DFT (r2SCAN) gives Zn₄GaAl₄ in I4/mmm, No. 139 an interband ε2 at 0.5 eV of 134, an interband ε2 at 0.75 eV of 43, an interband ε2 at 1 eV of 21, an interband ε2 at 1.25 eV of 13, an interband ε2 at 1.5 eV of 11 and an interband ε2 at 2 eV of 39.
MACE-MPA-0 (machine-learned potential) gives Mn₇Cr in I4/mmm, No. 139 an enthalpy of formation of 0.01 eV per atom.
r2SCAN+rVV10 with HSE06 band edges predicts that a lithium atom occupying a zinc lattice site in ordered Cd₀.₅Zn₀.₅Te in R3m, No. 160 (at the defect's most favorable μ limit) has a charge-state 0 formation energy (EF at the VB maximum) of 0.69 eV and a charge-state -1 formation energy (EF at the VB maximum) of 0.75 eV.
r2SCAN+rVV10 gives ordered Sr₀.₇₅Ca₀.₂₅HfO₃ in Pm, No. 6 a magnetization M of 0.00 μB/atom.
hybrid DFT (HSE06) predicts that C₁₂H₁₆N₃O₂ in C2/c, No. 15 has a calculated bandgap of 2.56 eV.
DFT (r2SCAN) predicts that LaY₁₅O₂₄ in C2, No. 5 (remark: signs depend on the cell's orientation) has a d34 of 0.2 pC/N and a d36 of 0.0 pC/N.
DFT (r2SCAN) gives CeTiGe in I4/mmm, No. 139 an electronic density of states at the Fermi level N(EF) of 0.45 per eV per atom.
hybrid DFT (HSE06) gives TaHTeSe in R3m a calculated bandgap of 1.91 eV.
GW (G₀W₀@r2SCAN) gives zincblende CdSe in F4̄3m, No. 216 a calculated smallest direct band-gap energy Eg,dir of 1.73 eV, a quasi-particle pole strength at the valence band top of 0.77, a quasiparticle weight at the conduction band minimum of 0.80, a calculated SOC-corrected band gap of 1.62 eV and a calculated smallest direct gap including spin–orbit coupling (SOC) of 1.62 eV. Experimentally, CdSe (F-43m) has a band gap of 1.7 eV (sphalerite, 300 K, direct) and a band gap of 1.71 eV (zincblende).
DFT (r2SCAN) predicts that Er4Rh7Ge6 in Im-3m has an enthalpy of formation of -1.03 eV per atom.
DFT (r2SCAN) gives LaRhSi₂ in Pnma, No. 62 a reflectance at 450 nm of 45 %, a reflectance at 550 nm of 47 %, a reflectance at 633 nm of 48 % and a reflectance at 650 nm of 49 %.
r2SCAN+rVV10 predicts that ZrO₂(111) (baddeleyite structure) with a K(110) overlayer has an interfacial separation of 2.04 Å.